First-principles data

At the PBEsol level, NiGa5 (space group I4/mcm) shows a cell volume of 374.4 Å³ and a number of formula units Z of 4.

According to rVV10, K3Ag3SbAs (space group R3m) has a cell volume V (hexagonal axes) of 710.3 Å³ and a number of atoms in the cell of 24.

According to revPBE+D3, Fe2As (space group P4/nmm) has a unit-cell volume (6 atoms) of 72.84 Å³.

At the GFN1-xTB (tight binding) level, Nb₂S₃Se (space group R3m) shows a cell volume (hexagonal axes, 18 atoms) of 290.9 Å³.

At the r2SCAN level, Mn2RhGe (space group F-43m) shows a unit cell volume of 223.7 Å³ and a number of atoms in the cell of 16.

At the PBE level, AuGa2 (space group Fm-3m) shows a volume of the conventional unit cell (12 atoms) of 239.3 Å³ and a volume per atom of 19.94 Å³.

At the r2SCAN level, Hf₄Ni₂C (space group Fd3̄m) shows a volume of the unit cell of 1776 Å³ and a number of atoms in the cell of 112.

According to r2SCAN, CaPb₂O₅ (space group C2/c) has a cell volume V of 495.6 Å³, a number of atoms in the cell of 32 and a volume per atom of 15.49 Å³.

According to WC, PbHg₂ZnTe₄ (space group R3m) has a unit cell volume (hexagonal axes, 24 atoms) of 861.8 Å³.

At the r2SCAN level, CaGeO₃ wollastonite shows a cell volume (30 atoms) of 435.6 Å³.

At the PET-MAD-S 1.6 (machine-learned potential) level, CsAuSe₃ (space group C2/c) shows a volume of the conventional unit cell of 652.9 Å³ and a number of atoms in the cell of 20.

At the r2SCAN level, ZrB₁₂ (space group Fm3̄m) shows a unit cell volume of 404.0 Å³ and a number of formula units Z of 4.